DFT results

r2SCAN+SOC run on open-framework silicon (Si24) finished: SOC-induced valence-band spin splitting = 0.00 meV, spin-splitting parameter α of the valence band = 0.00 eV Å, spin splitting ΔCB = 0.00 meV, linear spin-splitting coefficient of the conduction band = 0.00 eV Å
r2SCAN+SOC run on monoclinic C₁₂H₁₀N₄O₂ (C2/c) finished: SOC-induced valence-band spin splitting = 0.00 meV, spin-splitting parameter α of the valence band = 0.00 eV Å, spin splitting ΔCB = 0.00 meV, linear spin-splitting coefficient of the conduction band = 0.00 eV Å
r2SCAN+SOC run on C16H19OP (Pc) finished: SOC-induced valence-band spin splitting = 0.00 meV, spin splitting ΔCB = 0.00 meV
r2SCAN+SOC run on monoclinic C₁₄H₈Br₂ (P2₁) finished: SOC-induced valence-band spin splitting = 1 meV, spin splitting ΔCB = 0.00 meV
r2SCAN+SOC run on Tl2AgIrCl6 (Fm-3m) finished: SOC-induced valence-band spin splitting = 0.00 meV, spin-splitting parameter α of the valence band = 0.00 eV Å, spin splitting ΔCB = 0.00 meV, linear spin-splitting coefficient of the conduction band = 0.00 eV Å
r2SCAN+SOC run on Cu2HfTeSeS (C2/m) finished: SOC-induced valence-band spin splitting = 0.00 meV, spin-splitting parameter α of the valence band = 0.00 eV Å, spin splitting ΔCB = 0.00 meV, linear spin-splitting coefficient of the conduction band = 0.00 eV Å
r2SCAN+SOC run on orthorhombic C₃H₆KO₇P (P2₁2₁2₁) finished: SOC-induced valence-band spin splitting = 0.00 meV, spin splitting ΔCB = 0.00 meV
r2SCAN+SOC run on monoclinic MgCa₂Li₄Si₂N₆ (C2/m) finished: SOC-induced valence-band spin splitting = 0.00 meV, spin-splitting parameter α of the valence band = 0.00 eV Å, spin splitting ΔCB = 0.00 meV, linear spin-splitting coefficient of the conduction band = 0.00 eV Å
r2SCAN+SOC run on ferroelectric LiNbO3 (R3c) finished: SOC-induced valence-band spin splitting = 2 meV, spin splitting ΔCB = 57 meV
r2SCAN+SOC run on tetragonal OsMg₂BaH₈ (P4₂/mmc) finished: SOC-induced valence-band spin splitting = 0.00 meV, spin-splitting parameter α of the valence band = 0.00 eV Å, spin splitting ΔCB = 0.00 meV, linear spin-splitting coefficient of the conduction band = 0.00 eV Å
r2SCAN+SOC run on orthorhombic InO₂H (Pnnm) finished: SOC-induced valence-band spin splitting = 0.00 meV, spin-splitting parameter α of the valence band = 0.00 eV Å, spin splitting ΔCB = 0.00 meV, linear spin-splitting coefficient of the conduction band = 0.00 eV Å
r2SCAN+SOC run on monoclinic NH₄LuCl₄ (C2/c) finished: SOC-induced valence-band spin splitting = 0.00 meV, spin-splitting parameter α of the valence band = 0.00 eV Å, spin splitting ΔCB = 0.00 meV, linear spin-splitting coefficient of the conduction band = 0.00 eV Å
r2SCAN+SOC run on Ba2Zn(PO4)2 (C2/m) finished: SOC-induced valence-band spin splitting = 0.00 meV, spin-splitting parameter α of the valence band = 0.00 eV Å, spin splitting ΔCB = 0.00 meV, linear spin-splitting coefficient of the conduction band = 0.00 eV Å
r2SCAN+SOC run on rhombohedral Ga₂In₃F₉ (R3̄c) finished: SOC-induced valence-band spin splitting = 0.00 meV, spin-splitting parameter α of the valence band = 0.00 eV Å, spin splitting ΔCB = 0.00 meV, linear spin-splitting coefficient of the conduction band = 0.00 eV Å
r2SCAN+SOC run on orthorhombic AlBr₂Cl (Amm2) finished: SOC-induced valence-band spin splitting = 3 meV, spin splitting ΔCB = 0.00 meV
r2SCAN+SOC run on triclinic Al₂MgSi₆O₁₆ (P1) finished: SOC-induced valence-band spin splitting = 3 meV, spin splitting ΔCB = 0.00 meV
r2SCAN+SOC run on α-Na₃Sc₂P₃O₁₂ finished: SOC-induced valence-band spin splitting = 0.00 meV, spin splitting ΔCB = 0.00 meV
r2SCAN+SOC run on rhombohedral ThPd₃Ba₄O₁₂ (R3̄m) finished: SOC-induced valence-band spin splitting = 0.00 meV, spin-splitting parameter α of the valence band = 0.00 eV Å, spin splitting ΔCB = 0.00 meV, linear spin-splitting coefficient of the conduction band = 0.00 eV Å
r2SCAN+SOC run on monoclinic IrInF₆ (C2/m) finished: SOC-induced valence-band spin splitting = 0.00 meV, spin-splitting parameter α of the valence band = 0.00 eV Å, spin splitting ΔCB = 0.00 meV, linear spin-splitting coefficient of the conduction band = 0.00 eV Å
r2SCAN+SOC run on C4H8Br4Si (P-421c) finished: SOC-induced valence-band spin splitting = 0.00 meV, spin splitting ΔCB = 0.00 meV
r2SCAN+SOC run on tetragonal TaK₂CsPo₄ (I4̄2m) finished: SOC-induced valence-band spin splitting = 19 meV, spin-splitting parameter α of the valence band = 0.35 eV Å, spin splitting ΔCB = 5 meV, linear spin-splitting coefficient of the conduction band = 0.15 eV Å
r2SCAN+SOC run on orthorhombic InRbOSe (Pmc2₁) finished: SOC-induced valence-band spin splitting = 12 meV, spin-splitting parameter α of the valence band = 0.10 eV Å, spin splitting ΔCB = 0.00 meV, linear spin-splitting coefficient of the conduction band = 0.10 eV Å
r2SCAN+SOC run on C8H8Cl2CuNO2 (P-1) finished: SOC-induced valence-band spin splitting = 0.00 meV, spin-splitting parameter α of the valence band = 0.00 eV Å, spin splitting ΔCB = 0.00 meV, linear spin-splitting coefficient of the conduction band = 0.00 eV Å
r2SCAN+SOC run on LiAgGaF5 (C2/c) finished: SOC-induced valence-band spin splitting = 0.00 meV, spin-splitting parameter α of the valence band = 0.00 eV Å, spin splitting ΔCB = 0.00 meV, linear spin-splitting coefficient of the conduction band = 0.00 eV Å
r2SCAN+SOC run on cubic NpBiRb₂O₆ (Fm3̄m) finished: SOC-induced valence-band spin splitting = 0.00 meV, spin-splitting parameter α of the valence band = 0.00 eV Å, spin splitting ΔCB = 0.00 meV, linear spin-splitting coefficient of the conduction band = 0.00 eV Å
r2SCAN+SOC run on triclinic C₁₄H₁₅FO₃S (P1̄) finished: SOC-induced valence-band spin splitting = 0.00 meV, spin-splitting parameter α of the valence band = 0.00 eV Å, spin splitting ΔCB = 0.00 meV, linear spin-splitting coefficient of the conduction band = 0.00 eV Å
r2SCAN+SOC run on RuW2Te4 (P1) finished: SOC-induced valence-band spin splitting = 130 meV, spin-splitting parameter α of the valence band = 0.81 eV Å, spin splitting ΔCB = 17 meV, linear spin-splitting coefficient of the conduction band = 0.18 eV Å
r2SCAN+SOC run on monoclinic Ga₂CaBr₄ (C2/m) finished: SOC-induced valence-band spin splitting = 0.00 meV, spin-splitting parameter α of the valence band = 0.00 eV Å, spin splitting ΔCB = 0.00 meV, linear spin-splitting coefficient of the conduction band = 0.00 eV Å
r2SCAN+SOC run on orthorhombic ThCaBr₆ (Pmma) finished: SOC-induced valence-band spin splitting = 0.00 meV, spin-splitting parameter α of the valence band = 0.00 eV Å, spin splitting ΔCB = 0.00 meV, linear spin-splitting coefficient of the conduction band = 0.00 eV Å
r2SCAN+SOC run on monoclinic C₁₀H₄Br₂N₄S₄ (P2₁/c) finished: SOC-induced valence-band spin splitting = 0.00 meV, spin-splitting parameter α of the valence band = 0.00 eV Å, spin splitting ΔCB = 0.00 meV, linear spin-splitting coefficient of the conduction band = 0.00 eV Å
r2SCAN+SOC run on KRhF4 (P21/c) finished: SOC-induced valence-band spin splitting = 0.00 meV, spin-splitting parameter α of the valence band = 0.00 eV Å, spin splitting ΔCB = 0.00 meV, linear spin-splitting coefficient of the conduction band = 0.00 eV Å
r2SCAN+SOC run on rhombohedral Cu₃Rb₃As₂ (R3̄m) finished: SOC-induced valence-band spin splitting = 0.00 meV, spin-splitting parameter α of the valence band = 0.00 eV Å, spin splitting ΔCB = 0.00 meV, linear spin-splitting coefficient of the conduction band = 0.00 eV Å